Computed values

At the HSE06 with spin–orbit coupling level, CuInTe2 (space group I-42d) shows a S (undoped, τ ∝ 1/DOS, 600 K) of -674 μV/K and a S (undoped, τ ∝ 1/DOS, 900 K) of -448 μV/K.
At the r2SCAN with spin–orbit coupling level, Ag1 O2 Pd1 (space group P2/m, no. 10) (remark: The undoped crystal's own electrons and holes change the coefficient by 10 μV/K or more up to 10¹⁸ per cm³ at 300 K, up to 10²⁰ at 600 K and up to 10²¹ at 900 K, and the second set's often at heavier doping and lower temperature too. Those values, of which some even have their sign reversed, hang on the gap, and on giving electrons and holes the same relaxation time. r2SCAN usually makes a gap too narrow. HSE06 gives these bands a gap of 1.23 eV) shows a S (undoped, τ ∝ 1/DOS, 300 K) of -293 μV/K, a S (undoped, τ ∝ 1/DOS, 600 K) of -215 μV/K and a S (undoped, τ ∝ 1/DOS, 900 K) of -178 μV/K.
At the HSE06 with spin–orbit coupling level, Ba4 In6 O13 (space group Iba2, no. 45) shows a S (undoped, τ ∝ 1/DOS, 900 K) of -764 μV/K.
According to r2SCAN with spin–orbit coupling, Al1 Ga2 Te3 (space group C2/m, no. 12) has a S (undoped, τ ∝ 1/DOS, 900 K) of 218 μV/K.